Computed values

crystal; symmetry; system; theory; remark; formation energy with the Fermi level at midgap [eV]
BiSiTe3; R-3; bismuth vacancy defect, in the growth that favours it most; r2SCAN+rVV10 with HSE06 band edges; "further charges may be stable; From another starting structure this defect rearranged the whole cell, so a lower form exists, its energies are upper limits, and its levels may be wrong"; 0.37
ScSb3Te6; R-3m; substitutional promethium impurity at the antimony site, in the growth that favours it most; r2SCAN+rVV10 with HSE06 band edges; -; 0.43
tungsten trioxide; P21/c; substitutional carbon impurity at the tungsten site, in the growth that favours it most; r2SCAN with HSE06 band edges; -; 3.53
ZrAuIn; F-43m; substitutional germanium impurity at the indium site, in the growth that favours it most; r2SCAN with HSE06 band edges; -; 0.38
T2-MgAl2C2; P-3m1; aluminum-on-magnesium antisite defect, in the growth that favours it most; r2SCAN with HSE06 band edges; -; 1.38
Ba3SrSb2O9; P-1; barium vacancy defect, site 2i at 0.36 0.68 0.6, in the growth that favours it most; r2SCAN with HSE06 band edges; -; 1.06
Na2MgSi5O12; P2/c; Al on Mg's site, in the growth that favours it most; r2SCAN with HSE06 band edges; further charges may be stable; 0.35
Mg3Nb6O11; P-3m1; niobium vacancy defect, in the growth that favours it most; r2SCAN with HSE06 band edges; -; 3.21
Mg2HgZnSe4; I-42m; Zn on Hg's site, in the growth that favours it most; r2SCAN+rVV10 with HSE06 band edges; -; 0.07
tetragonal silver indium sulfide; -; substitutional iron impurity at the indium site, in the growth that favours it most; r2SCAN with HSE06 band edges; -; 0.32
Y2TeSe2; Immm; tellurium-on-selenium antisite defect, in the growth that favours it most; r2SCAN+rVV10 with HSE06 band edges; -; 0.13
Y3IrO6; R-3; oxygen vacancy defect, site 18f at 0.04 0.21 0.4, in the growth that favours it most; r2SCAN with HSE06 band edges; further charges may be stable; 3.16
LaSbS2Br2; P21/c; substitutional nitrogen impurity at the sulfur site, site 4e at 0.16 0.67 0.8, in the growth that favours it most; r2SCAN+rVV10 with HSE06 band edges; -; 2.30
ordered Cd0.5Zn0.5Te; P3m1; substitutional indium impurity at the cadmium site, in the growth that favours it most; r2SCAN+rVV10 with HSE06 band edges; -; 0.16
indium titanate; Pnma; interstitial oxygen, in the growth that favours it most; r2SCAN with HSE06 band edges; -; 2.58
cinnabar (HgS); P3221; O on S's site, in the growth that favours it most; r2SCAN+rVV10 with HSE06 band edges; -; 1.18